DFT results

- AgCuIn2S4 (I-42m): r2SCAN meta-GGA shortest Cu–S distance 2.30 Å, shortest In–S distance 2.49 Å, shortest Ag–S distance 2.55 Å
- double perovskite Ba$_{2}$HoO$_{6}$Ru: r2SCAN meta-GGA occupation n_5p per Ba atom 5.9, band center ε_5p − E$_{VBM}$ of occupied Ba states -11.34 eV, occupation n_5d per Ho atom 1.4, band center ε_5d − E$_{VBM}$ of occupied Ho states -3.26 eV, occupation n_4d per Ru atom 5.5, band center ε_4d − E$_{VBM}$ of occupied Ru states -4.21 eV
- AuSbSe (#29): r2SCAN+rVV10 elastic shear modulus 16 GPa, Young modulus 42 GPa
- intermetallic Rh$_{5}$IrPt$_{6}$ (#71): r2SCAN meta-GGA Rh-4d N(E$_{F}$) per eV per Rh atom 1.74, Ir-5d N(E$_{F}$) per eV per Ir atom 1.53, Pt-5d N(E$_{F}$) per eV per Pt atom 1.30
- C9H20Cl2O4Ti (P-1): HSE06 hybrid DFT calculated energy gap 4.18 eV
- intermetallic MnNi$_{4}$Zn$_{7}$ (#2): r2SCAN meta-GGA density of states at the Fermi level 0.46 per eV per atom
- La$_{4}$NS$_{2}$Se (#10): r2SCAN meta-GGA imaginary dielectric function ε$_{2}$ (interband only) at 0.5 eV 49, imaginary dielectric function ε$_{2}$ (interband only) at 0.75 eV 45, imaginary dielectric function ε$_{2}$ (interband only) at 1 eV 18, imaginary dielectric function ε$_{2}$ (interband only) at 1.25 eV 8.7, imaginary dielectric function ε$_{2}$ (interband only) at 1.5 eV 4.5, imaginary dielectric function ε$_{2}$ (interband only) at 2 eV 1.8
- intermetallic HfPd$_{5}$Zn (#123), lattice fixed to that of NbPd$_{5}$Zn: SG4 density of states N(E) averaged over approximately E$_{F}$ ± 0.2 eV 0.553 states/eV per atom